r2SCAN+U+rVV10 gives CeCoCl6 (space group P-1) a net moment of 0.00 μB per atom.
rev-vdW-DF2 gives FeSe₃Ta (space group P2₁/m, No. 11) (remark: not the ground state; doubtful: it includes the strain energy of another functional's geometry) an energy of formation of -0.55 eV per atom.
DFT (r2SCAN) gives 1T-CNb₂S₂ a plasma energy of 3.8 eV, a root mean square Fermi speed of 0.57 ×10⁶ m/s, a coupling weighted logarithmic mean phonon energy of 17 meV, a coupling weighted root mean square phonon energy of 28 meV, a lambda times mean square phonon energy of 720 meV² and a phonon energy below which half of lambda lies of 16 meV.
DFT (r2SCAN) predicts that K2MoO3(SeO3) (space group P21/c) has an electronic permittivity of 2.95, an ionic permittivity of 5.47, a refractive index of 1.72, a birefringence of 0.079, a reflectance below the gap of 0.070 and an electronic polarisability of 15.4 Å³ per formula unit.
r2SCAN+U predicts that Mn2FeTaO6 (space group R3) has a mean electron mass of 19.00 electron masses.
r2SCAN with spin–orbit coupling predicts that electrons in In2AlP3 (space group I-4m2) has a highest power factor over relaxation time (300 K) of 14 ×10¹⁰ W/(m K² s), a highest power factor over relaxation time (600 K) of 45 ×10¹⁰ W/(m K² s) and a highest power factor over relaxation time (900 K) of 90 ×10¹⁰ W/(m K² s).
r2SCAN0 predicts that α-germanium monoselenide (space group Pnma, No. 62) (remark: of the electrons alone, at long wavelengths) has a refractive index of 3.11 and a birefringence of 0.336. In the lab, it shows a refractive index of 4.25 (at 589 nm).
DFT (r2SCAN) gives Au₂PdTi₂ (space group Cmcm, No. 63) a shear modulus of 48.6 GPa, a Young's modulus of 132 GPa, a Poisson ratio of 0.36, a density of 12.1 g/cm³, a hydrostatic bulk modulus of 158 GPa and a universal anisotropy index of 1.0.
DFT (r2SCAN) predicts that B₄CaRu₄ (space group P4₂/n, No. 86) has an elastic constant (C16) of 2.6 GPa.
hybrid DFT (HSE06) gives Bi₄F₂OSr₈ (space group I4/mmm, No. 139) a calculated least direct gap of 1.44 eV, a calculated band gap with spin-orbit coupling of 0.89 eV and a calculated least direct gap with spin-orbit coupling of 0.89 eV.
r2SCAN+U+rVV10 gives high-temperature monoclinic chromium(III) iodide a rms displacement at 298 K (Cr, a) of 0.107 Å, a rms displacement at 298 K (Cr, b) of 0.106 Å, a rms displacement at 298 K (Cr, c) of 0.122 Å, a rms displacement at 298 K (I, a) of 0.128 Å, a rms displacement at 298 K (I, b) of 0.128 Å and a rms displacement at 298 K (I, c) of 0.136 Å.
r2SCAN+U+rVV10 predicts that Br₁₂Cs₄CuSb₂ (space group C2/m, No. 12) has a states at the Fermi level of 0.15 per eV per atom.